{"compound": "AgCu₄Ni", "space_group": "Amm2", "method": "DFT-PBEsol", "near-Fermi-level density of states (DOS, window half-width ≈ 0.4 eV) [states/eV per atom]": 0.448}
{"compound": "BiMn₂Y₅", "space_group": "I4/mcm", "method": "DFT (r2SCAN)", "net magnetic moment μ [μB/atom]": 0.00}
{"compound": "amorphous Hf51Sr30Zr19 oxide", "method": "r2SCAN+rVV10", "remark": "a learned potential made the glass", "mass density [g/cm³]": 6.98}
{"compound": "LaSc", "space_group": "P4/mmm", "method": "DFT (r2SCAN)", "width of the energy range where the principal components of Re ε differ in sign [eV]": 0.00, "mean imaginary part of the interband dielectric function from 800 to 2500 nm": 37}
{"compound": "Pb3HgSTe3", "space_group": "R3m", "method": "DFT (r2SCAN)", "V/N [A^3/atom]": 31.0}
{"compound": "SrMoO4", "space_group": "P21/c", "system": "O vacancy, site 4e at 0.12 0.65 0.61", "method": "r2SCAN with HSE06 band edges", "(+2/+1) double donor level above the valence band [eV]": 3.95, "(+2/+1) double donor level below the conduction band [eV]": 1.79, "(+1/0) donor level above the valence band [eV]": 4.09, "(+1/0) donor level below the conduction band [eV]": 1.65, "(0/−1) acceptor level above the valence band [eV]": 5.27, "(0/−1) acceptor level below the conduction band [eV]": 0.48}
{"compound": "I-42d CuGaS2(110) on F-43m AlP(110)", "method": "r2SCAN+rVV10", "valence band discontinuity ΔE_v (positive if higher in CuGaS₂) [eV]": 0.62}
{"compound": "CdCl₂·H₂O", "space_group": "Cmcm", "method": "r2SCAN+rVV10", "cadmium 4d occupation number per atom": 10, "VBM-referenced center of mass of the occupied Cd 4d partial DOS [eV]": -6.77, "oxygen 2p occupation number per atom": 5.1, "VBM-referenced center of mass of the occupied O 2p partial DOS [eV]": -5.09, "hydrogen 1s occupation number per atom": 0.3, "VBM-referenced center of mass of the occupied H 1s partial DOS [eV]": -7.54}
{"compound": "Ca₆O₈Pt", "space_group": "Fm-3m", "method": "DFT (r2SCAN)", "Ca phonon band center [cm-1]": 238, "Pt phonon band center [cm-1]": 174, "O phonon band center [cm-1]": 394}
{"compound": "TlC₃H₂S", "space_group": "P-1", "system": "mobile holes (h⁺)", "method": "HSE06 with spin–orbit coupling", "300 K Seebeck coefficient when doped to 1e+18 carriers per cubic centimeter [uV/K]": 651, "300 K Seebeck coefficient when doped to 1e+19 carriers per cubic centimeter [uV/K]": 453, "300 K Seebeck coefficient when doped to 1e+20 carriers per cubic centimeter [uV/K]": 258, "300 K Seebeck coefficient when doped to 1e+21 carriers per cubic centimeter [uV/K]": 78}
{"compound": "Fr2TlInCl6", "space_group": "Fm-3m", "method": "DFT (r2SCAN)", "static dielectric constant": 11.7}
{"compound": "Fe3Al13", "space_group": "R3c", "method": "DFT (r2SCAN)", "worst-axis ρ_0λ [×10⁻¹⁶ Ω m²]": 42.9}
{"compound": "CuPt", "space_group": "P4mm", "method": "hybrid DFT (HSE06)", "calculated band gap E_g [eV]": 0.00}
{"compound": "GePdSb", "space_group": "P2₁/c", "method": "DFT (r2SCAN)", "elastic shear modulus [GPa]": 47, "elastic modulus (E) [GPa]": 122}
{"compound": "GdO₆RhSr₃", "space_group": "R-3c", "method": "DFT (r2SCAN)", "K_0 [GPa]": 117}
{"compound": "MgRuO4", "space_group": "Pnc2", "system": "+0.8% biaxial strain in the (001) plane", "method": "r2SCAN-L", "V/N [A^3/atom]": 10.6}